Calculated properties

InHf4N3 [R3m] was studied in r²SCAN, where its r2SCAN square-wire resistivity ρ (w = 8 nm, T = 300 K) equals 65.7 uOhm cm.

ZrNb2 [P-3m1] was studied in r²SCAN, where its r2SCAN square-wire resistivity ρ (w = 8 nm, T = 300 K) equals 59.5 uOhm cm.